DFT results

crystal & symmetry & method & result \\
\hline
Rh₂CuSi & #71 & PET-OMat-S (machine-learned potential) & cell volume V (Z = 2) 102.2 Å³; volume per atom 12.77 Å³ \\
NaZr3Se6 & P-31m & r2SCAN & unit cell volume 273.2 Å³; number of formula units Z 1 \\